DFT results

When interstitial Te in Te (R-3) (in the growth that favours it most) is calculated with r2SCAN+rVV10 with HSE06 band edges, the formation energy E$_f$ of the defect with charge 0 for a Fermi level at the top of the valence band is 1.22 eV and the formation energy E$_f$ of the defect with charge -2 for a Fermi level at the top of the valence band is 2.39 eV.
When a NbGe$_2$ contact to GaN(0001) is calculated with r2SCAN with HSE06 band edges (remark: this method failed its lab check), the electron injection barrier is 1.21 eV and the hole injection barrier is 1.94 eV.
When As$_4$BrFrO$_6$ (P6/mmm, #191) is calculated with r2SCAN+rVV10, the electron eff. mass (ab plane) is 0.32 mₑ and the effective mass of electrons along the crystallographic c axis is 0.97 mₑ.
When sodium tetrahydroxozincate (Na$_2$Zn(OH)$_4$) (P2$_1$/c, #14) is calculated with DFT (r2SCAN), the DOS effective mass m$_d$* of the conduction band is 0.45 mₑ, the effective density of states in the conduction band at 300 K is 7.6e+18 cm⁻³, the CB1–CB2 separation is 2.05 eV, the m$_h$* is 11 mₑ, the hole DOS mass m$_{dh}$ is 16 mₑ and the hole effective density of states (Nv) at 300 K is 1.6e+21 cm⁻³.